Calculations on CaGe₄O₉ [C2] with GGA-PBEsol yield a unit cell volume (28 atoms) of 338.7 Å³.
Calculations on BaCeN₂ [P6₃/mmc] with r²SCAN yield a unit cell volume (8 atoms) of 147.4 Å³.
Calculations on In2NP [R3m] with GGA-PBE yield a unit cell volume (hexagonal axes, Z = 3) of 252.0 Å³.
Calculations on ordered ZnS₀.₂Se₀.₄Te₀.₄ [R3m] with Stillinger-Weber (force field) yield a unit cell volume (hexagonal axes, 30 atoms) of 737.5 Å³ and a volume per atom of 24.58 Å³.